DFT results

compound; symmetry; case; functional; remark; result
ZrPtAl; P-62m; -; r²SCAN; -; "wavelength of the dip in reflectivity 550 nm; reflectance at the dip minimum 52 %"
Sr2Bi4Ti5O18; P1; -; HSE06; -; atomic volume 12.7 Å^3/atom
SrRh2(SeO3)4; P2/m; -; r²SCAN; without LO-TO splitting; highest optical phonon frequency at Γ 841 cm-1
RhPtSi; F-43m; Ir_Pt center, on 1 of 8 sublattice sites; PET-OMat-S (machine-learned potential); -; energy of substitution 0.56 eV